DFT results

DFT (LDA) run on SiC (silicon carbide) (P63/mmc, no. 194) finished: unit cell volume (Z = 2) = 56.46 Å³
DFT-PBEsol run on CsInTe (P3m1, no. 156) finished: volume of the unit cell = 128.2 Å³, number of formula units Z = 1
PW91 run on Rb2ZrF6 (rubidium hexafluorozirconate) (P-3m1, no. 164) finished: volume of the unit cell (9 atoms) = 158.4 Å³
DFT-PBEsol run on SrNbO3 (R-3c, no. 167) finished: cell volume V (hexagonal axes, 30 atoms) = 387.4 Å³, volume per atom = 12.91 Å³
DFT-PBEsol run on ordered Sn0.5Si0.5C (Pmm2, no. 25) finished: unit cell volume = 58.29 Å³, number of atoms in the cell = 4
MS1 run on RaSrSTe (R3m, no. 160) finished: conventional cell volume (hexagonal axes) = 445.2 Å³, number of atoms in the cell = 12
r²SCAN+D4 run on CuAuH2Se2 (P2/c) finished: cell volume = 220.6 Å³, number of formula units Z = 2
PET-OMat-S (machine-learned potential) run on TiWCo4 (F-43m) finished: unit cell volume (24 atoms) = 289.5 Å³, volume per atom = 12.06 Å³
PBE+D3(BJ) run on In4Al2Ga2S3Se5 (Pm) finished: unit cell volume = 412.8 Å³, number of atoms in the cell = 16
DFT-PBEsol run on ZnPbO3 (R-3, no. 148) finished: unit cell volume (hexagonal axes, 30 atoms) = 368.0 Å³
optPBE-vdW run on SrAg2GaSn (C2, no. 5) finished: conventional cell volume = 244.7 Å³, number of formula units Z = 2
rVV10 run on AgAlCl4 (silver tetrachloroaluminate) (I-4, no. 82) (remark: doubtful: it relaxed to a cell whose proportions differ from the given one's by over 8%) finished: conventional cell volume (12 atoms) = 322.6 Å³